AlTi₄SiC₂ (P6̄m2, no. 187) | r2SCAN+SOC | unit-cell volume: 106.8 Å³ | number of atoms in the cell: 8
FrNpF6 (R-3) | r2SCAN | unit-cell volume (hexagonal axes): 481.7 Å³ | number of atoms in the cell: 24
CoFeBa₂O₆ (Fm3̄m, no. 225) | MACE-MPA-0 (machine-learned potential) | unit-cell volume (Z = 4): 517.9 Å³ | volume per atom: 12.95 Å³
body-centered cubic tungsten | r2SCAN | unit-cell volume (2 atoms): 31.82 Å³
ULi₄O₅ (I4/m, no. 87) | HSE06 | unit-cell volume (20 atoms): 198.3 Å³
Zn₆Te₅S (P31m, no. 157) | PBEsol | unit-cell volume (Z = 1): 315.6 Å³
GaInLu₃N₅ (R3m, no. 160) | LDA | unit-cell volume (hexagonal axes): 356.9 Å³ | number of formula units Z: 3
Ba2Pd6GaAs (R-3m) | r2SCAN | unit-cell volume (hexagonal axes): 657.5 Å³ | number of atoms in the cell: 30 | volume per atom: 21.92 Å³
lutetium oxyfluoride (Pnma, no. 62) | PBEsol | unit-cell volume (Z = 4): 153.8 Å³
SnFCl (P4/nmm, no. 129) | PET-OMat-S (machine-learned potential) | unit-cell volume (Z = 2): 121.7 Å³ | volume per atom: 20.28 Å³
MgSr₅O₆ (C2/m, no. 12) | PET-MAD-S 1.6+D3(BJ) (machine-learned potential) | unit-cell volume: 376.8 Å³ | number of formula units Z: 2
cubic silver(I) molybdate | PET-OMAD-S (machine-learned potential) | unit-cell volume: 782.0 Å³ | number of formula units Z: 8 | volume per atom: 13.96 Å³
Ag₂NaSb (Fm3̄m, no. 225) | SevenNet-l3i5 (machine-learned potential) | unit-cell volume: 343.2 Å³ | number of atoms in the cell: 16
BeCoB (I4mm, no. 107) | r2SCAN | unit-cell volume (6 atoms): 44.82 Å³ | volume per atom: 7.470 Å³
Ni2Rh (Immm) | r2SCAN | unit-cell volume (6 atoms): 70.92 Å³
CoMn₃ (Cmcm, no. 63) | r2SCAN | unit-cell volume (Z = 4): 205.9 Å³